First-principles data

crystal & space group & system & method & result \\
\hline
HfPtSi & F-43m & temperature: 300 & r²SCAN & lattice thermal conductivity along the c axis at 300 K (BTE, r2SCAN) 22.87 W/(m·K) \\
ThAsH & P-6m2, no. 187 & temperature: 300 & r²SCAN & lattice thermal conductivity along the c axis at 300 K (BTE, r2SCAN) 21.69 W/(m·K) \\
ZnInAsTe & Pmn21, no. 31 & temperature: 300 & r2SCAN+rVV10 & lattice thermal conductivity along the c axis at 300 K (BTE, r2SCAN) 10.92 W/(m·K) \\
Be2PN3 & Cmc21 & temperature: 300 & r²SCAN & lattice thermal conductivity along the c axis at 300 K (BTE, r2SCAN) 134.28 W/(m·K) \\
Cu6As4S9 & P21, no. 4 & temperature: 300 & r2SCAN+rVV10 & lattice thermal conductivity along the c axis at 300 K (BTE, r2SCAN) 2.85 W/(m·K) \\
InGa2N3 & Cmc21 & temperature: 300 & r2SCAN+rVV10 & lattice thermal conductivity along the c axis at 300 K (BTE, r2SCAN) 71.25 W/(m·K); increase in lattice thermal conductivity on isotopic purification at 300 K (dispersion-corrected r2SCAN) 5.9 % \\
gallium arsenate & Cmmm, no. 65 & temperature: 300, grain: 20 & r²SCAN & lattice thermal conductivity along the c axis at 300 K (BTE, r2SCAN) 41.03 W/(m·K) \\
CaZn2As2 & P-3m1, no. 164 & temperature: 300 & r²SCAN & lattice thermal conductivity along the c axis at 300 K (BTE, r2SCAN) 3.33 W/(m·K) \\
CuAu3Ga3AlTe8 & P-4, no. 81 & temperature: 300 & r2SCAN+rVV10 & lattice thermal conductivity along the c axis at 300 K (BTE, r2SCAN) 0.42 W/(m·K) \\
ZnGaPS & R3m, no. 160 & temperature: 300 & r2SCAN+rVV10 & lattice thermal conductivity along the c axis at 300 K (BTE, r2SCAN) 36.05 W/(m·K) \\
ordered AgIn0.5Ga0.5Te1.5Se0.5 & P1, no. 1 & temperature: 300 & r²SCAN & lattice thermal conductivity along the c axis at 300 K (BTE, r2SCAN) 1.15 W/(m·K) \\